According to MS0, CsNaCdSnS₄ (space group I-4) has a conventional cell volume (Z = 2) of 466.5 Å³.

At the r²SCAN+rVV10 level, La₂ZnRhSe₆ (space group P-1) shows a unit cell volume of 455.0 Å³, a number of atoms in the cell of 20 and a volume per atom of 22.75 Å³.

According to PBEsol, Zr₇VFeNi₇As₈ (space group Pm) has a unit cell volume (24 atoms) of 352.6 Å³.

According to r2SCAN, Mg₄Pb₂Se₅S (space group C2/m) has a unit cell volume of 549.9 Å³ and a number of formula units Z of 2.

At the PBEsol level, MgCo₂BiO₆ (space group R3) shows a volume of the conventional unit cell (hexagonal axes, 30 atoms) of 298.9 Å³.

According to r²SCAN+rVV10, ordered TiS₀.₅Se₁.₅ (space group P-3m1) has a unit cell volume of 256.6 Å³ and a number of atoms in the cell of 12.

At the r2SCAN level, Ta₂WC₃ (space group P6₃mc) shows a volume of the unit cell of 130.7 Å³ and a number of atoms in the cell of 12.

At the B3LYP level, antifluorite diberyllium boride shows a cell volume V of 95.28 Å³ and a number of formula units Z of 4.